Li<sub>3</sub>PaTi<sub>2</sub>Te<sub>6</sub> (space group C2/m) / r2SCAN+rVV10 / magnetic moment per atom 0.0 μB/atom